Compound  Space group  Theory  Heat of formation [eV atom⁻¹]
PuInNiO₆  P-31c  r2SCAN+U  -1.88